tetragonal thallium tetrafluoroaluminate (TlAlF4) (space group P4/mmm) / hybrid DFT (HSE06) / valence band complexity factor N_v*K* from HSE06: 4.9 / HSE06 hole effective mass along the lightest direction: 1.05 m_e / HSE06-calculated hole mass m_h along the highest-mass direction: 17.05 m_e / minimum vertical separation between the two highest valence bands near the VBM (HSE06): 1.93 eV / assured valence-band Fermi surface complexity factor N_v*K* from HSE06: 4.9 / assured DOS mass m_d* for holes from HSE06: 4.41 m_e
tetragonal BeGeP2 (space group I-42d) / hybrid DFT (HSE06) / valence band complexity factor N_v*K* from HSE06: 1.7 / HSE06 hole effective mass along the lightest direction: 0.42 m_e / HSE06-calculated hole mass m_h along the highest-mass direction: 0.47 m_e / minimum vertical separation between the two highest valence bands near the VBM (HSE06): 0.03 eV / assured valence-band Fermi surface complexity factor N_v*K* from HSE06: 1.7 / assured DOS mass m_d* for holes from HSE06: 0.62 m_e
cubic magnesium germanide / hybrid DFT (HSE06) / valence band complexity factor N_v*K* from HSE06: 2.5 / HSE06 hole effective mass along the lightest direction: 0.42 m_e / HSE06-calculated hole mass m_h along the highest-mass direction: 0.42 m_e / minimum vertical separation between the two highest valence bands near the VBM (HSE06): 0.00 eV / assured valence-band Fermi surface complexity factor N_v*K* from HSE06: 2.5 / assured DOS mass m_d* for holes from HSE06: 0.78 m_e